Computed values

- MgMoF5 (C2/c): r²SCAN+U hole mass along the a-axis 14 m₀, m_h* (∥ b) 17 m₀
- LiHC2O2 (No. 2): r2SCAN m* of holes at 18° from the c-axis 2.8 m₀, effective hole mass 24° away from the [1−10] direction 5.2 m₀, effective hole mass 29° away from the [110] direction 17 m₀